Formula & Symmetry & Method & Incompressibility [GPa] \\
\hline
Ni$_{2}$TaHf$_{3}$ & Fmm2 & SevenNet-l3i5 (machine-learned potential) & 161 \\
GaCu$_{3}$Mg$_{2}$ & P6$_{3}$/mmc & r²SCAN & 100 \\
AuSr$_{2}$N & R-3m & MACE-MPA-0 (machine-learned potential) & 45 \\
Bi$_{3}$Ba$_{5}$O & I4/mcm & r2SCAN+rVV10 & 29 \\
Pt$_{2}$IrW$_{3}$ & P4/mmm & GGA-PBEsol & 336 \\
C$_{7}$H$_{7}$N$_{3}$O$_{2}$S & P-1 & r2SCAN+rVV10 & 15 \\
CuWTa$_{2}$ & P4/mmm & r²SCAN & 220 \\
Mn$_{3}$CrN & Pmn2$_{1}$ & r²SCAN & 90 \\
MoAs$_{2}$S & P-1 & r²SCAN & 64 \\
IrCoFeNb & Pmmm & r²SCAN & 220 \\
Ba$_{7}$As$_{3}$ & P6$_{3}$mc & r²SCAN & 19 \\
CuCaSi & Imm2 & r²SCAN & 74 \\